Within r2SCAN+rVV10, a neutral V_{Te} center (next to 3 Cd and 3 Pb) in Pb2CdTe3 in No. 164 (vs. pure elements, 24 atoms/cell) is found to have a formation energy of 2.34 eV.
A neutral In vacancy (site 6 of 7) in In7P2As2Sb3 in P1 (28-atom cell, from the pure elements) was studied in PBEsol, where its formation energy equals 2.45 eV.
Within PBEsol, a neutral Ga_{Pt} center (11-fold site) in Pt5GaP in No. 123 (vs. pure elements, 28 atoms/cell) is found to have a formation energy of 0.64 eV.
Within r2SCAN+SOC, a neutral V_{Sc} center in ScHf4N4 in No. 87 (vs. pure elements, 36 atoms/cell) is found to have a formation energy of 2.50 eV.
Within r2SCAN, a neutral V_{Ga} center (next to 8 Ga and 4 Mg) in MgZnGa6 in No. 123 (vs. pure elements, 32 atoms/cell) is found to have a formation energy of -0.07 eV.
A neutral V_{Au} center in GdAuZn2 in No. 63 (Au-rich regime) was studied in PBEsol, where its formation energy equals 2.21 eV.
A neutral Co_{Si} center in CoTi2Si2 in No. 127 (vs. pure elements, 30 atoms/cell) was studied in r2SCAN, where its formation energy equals 2.11 eV.
Within LDA, a neutral Ga_{P} center (site 3 of 8) in Ga3AlP4 in No. 156 (vs. pure elements, 48 atoms/cell) (remark: doubtful: it includes the strain energy of another functional's geometry) is found to have a formation energy of 2.36 eV.
A neutral Pb vacancy (site 4 of 4) in Pb3Se2Te in P2/m (24-atom cell, from the pure elements) was studied in LDA (remark: doubtful: it includes the strain energy of another functional's geometry), where its formation energy equals 2.38 eV.
Within optB88-vdW, a neutral Te_{Se} center (site 2 of 5) in Cd8Se5Te3 in No. 6 (vs. pure elements, 32 atoms/cell) (remark: doubtful: it includes the strain energy of another functional's geometry) is found to have a formation energy of 0.46 eV.
A neutral In_{Au} center (8-fold site) in Ca3Au4Zn2In2 in No. 164 (vs. pure elements, 33 atoms/cell) was studied in MACE-MPA-0 (machine-learned potential), where its formation energy equals 0.99 eV.
Within vdW-DF3-opt1, a neutral V_{N} center (site 2 of 2) in Zr8In2C3N3 in No. 164 (vs. pure elements, 48 atoms/cell) (remark: doubtful: it includes the strain energy of another functional's geometry) is found to have a formation energy of 4.51 eV.